1. ordered ZnSe0.125Te0.875 in Pmm2, no. 25: HSE06 volume of the conventional unit cell (16 atoms) 452.0 Å³